Computed values

formula  symmetry  system  functional  remark  result
MgTiAu4  -  (010) film, about 9 Å thick ({001} on the underlying tetragonal axes), with Cu for the outermost Au  r2SCAN  -  near-Fermi-level density of states (DOS, window half-width ≈ 0.2 eV) 0.504 states/eV per atom; spin polarization near the Fermi level 49.28 %; maximum local spin moment 0.890 Bohr magnetons
orthorhombic SrCuO2  -  at 5 GPa  r2SCAN+SOC  -  near-Fermi-level density of states (DOS, window half-width ≈ 0.2 eV) 0.166 states/eV per atom
La6GeSe5  C2/m  (010) face, 19.3 Å thick  HSE06  -  near-Fermi-level density of states (DOS, window half-width ≈ 0.2 eV) 0.411 states/eV per atom
W5Mo  P4/mmm  -  PBEsol  -  near-Fermi-level density of states (DOS, window half-width ≈ 0.2 eV) 0.496 states/eV per atom
Pt3Ag5  Cmmm  +2.25% shear strain between [100] and [010]  PBEsol  -  near-Fermi-level density of states (DOS, window half-width ≈ 0.2 eV) 0.471 states/eV per atom; elastic strain energy 1.541 meV per atom; shear component of the stress tensor 1.409 GPa
Cu7Si2  P-3m1  at 12 GPa  HSEsol  -  near-Fermi-level density of states (DOS, window half-width ≈ 0.2 eV) 0.174 states/eV per atom
ordered Hf0.5Zr0.5Se1.5Te0.5  P3m1  (0001)-plane biaxial strain: -1%  r2SCAN  -  near-Fermi-level density of states (DOS, window half-width ≈ 0.2 eV) 0.155 states/eV per atom
Nb4N2PAs  P-6m2  -  LDA  -  near-Fermi-level density of states (DOS, window half-width ≈ 0.2 eV) 0.462 states/eV per atom
TiTaSb  I4/mmm  -  OFR2  -  near-Fermi-level density of states (DOS, window half-width ≈ 0.2 eV) 0.616 states/eV per atom
V2W3Sn  Cmmm  -  SG4  -  near-Fermi-level density of states (DOS, window half-width ≈ 0.2 eV) 0.625 states/eV per atom
Hf4ZnO2S  P-6m2  -  PBEsol  -  near-Fermi-level density of states (DOS, window half-width ≈ 0.2 eV) 0.696 states/eV per atom; polycrystalline shear modulus in the Voigt-Reuss-Hill approximation 57.45 GPa; Hill Young's modulus EH 154.6 GPa; stiffness matrix element C11 253.6 GPa; stiffness matrix element C12 95.99 GPa; stiffness matrix element C13 146.9 GPa
PdSe2 (palladium diselenide)  Pnnm  -  HSE06  -  near-Fermi-level density of states (DOS, window half-width ≈ 0.2 eV) 0.474 states/eV per atom
SrBiAs  Cmcm  -  r2SCAN  doubtful  near-Fermi-level density of states (DOS, window half-width ≈ 0.2 eV) 0.321 states/eV per atom
Nb2MnFeIr2Al2  P-4m2  (001)-plane biaxial strain: +1.5%  PBEsol+SOC  -  near-Fermi-level density of states (DOS, window half-width ≈ 0.2 eV) 0.298 states/eV per atom; maximum local spin moment 1.220 Bohr magnetons; maximum absolute m_orb over all atomic sites 0.013 Bohr magnetons
MgLa2FeO6  C2/m  at 4 GPa  PBEsol  -  near-Fermi-level density of states (DOS, window half-width ≈ 0.2 eV) 0.517 states/eV per atom; spin polarization near the Fermi level -100 %; maximum local spin moment 1.651 Bohr magnetons
TiZr  I4/mmm  -  HISS  -  near-Fermi-level density of states (DOS, window half-width ≈ 0.2 eV) 1.219 states/eV per atom
MnFe2Cd  P4/mmm  -  PBEsol  -  near-Fermi-level density of states (DOS, window half-width ≈ 0.2 eV) 1.001 states/eV per atom; mean Fermi speed 2.479 10⁵ m/s; spin polarization near the Fermi level -55.48 %; polycrystalline shear modulus in the Voigt-Reuss-Hill approximation 36.35 GPa; Hill Young's modulus EH 99.92 GPa; stiffness matrix element C11 147.4 GPa
Ba3MgO  Pm-3m  +2% (001) biaxial strain, out-of-plane dimension fixed  optB88-vdW  -  near-Fermi-level density of states (DOS, window half-width ≈ 0.2 eV) 0.993 states/eV per atom; elastic strain energy 4.441 meV per atom; average in-plane normal stress (+ tensile, − compressive) 1.107 GPa
CaAuCuSi2  I-4m2  in the CaNiCuSi2 lattice  SOGGA11  -  near-Fermi-level density of states (DOS, window half-width ≈ 0.2 eV) 0.286 states/eV per atom
LuZnGa3  I4mm  in the LaZnGa3 lattice  HSE06  -  near-Fermi-level density of states (DOS, window half-width ≈ 0.2 eV) 0.236 states/eV per atom
Ta7W  Cmmm  -  LDA  -  near-Fermi-level density of states (DOS, window half-width ≈ 0.2 eV) 1.125 states/eV per atom
Ca6PtAg  Amm2  +0.75% uniaxial strain along [010]  r2SCAN  -  near-Fermi-level density of states (DOS, window half-width ≈ 0.2 eV) 0.708 states/eV per atom; elastic strain energy 0.102 meV per atom; axial stress under uniaxial loading (tensile positive) 0.205 GPa
NiAl5  P-3m1  -  LDA  -  near-Fermi-level density of states (DOS, window half-width ≈ 0.2 eV) 0.405 states/eV per atom
TiPt2Al5  I4/mmm  +2.4% uniaxial deformation along [100]  MN12-L  -  near-Fermi-level density of states (DOS, window half-width ≈ 0.2 eV) 0.280 states/eV per atom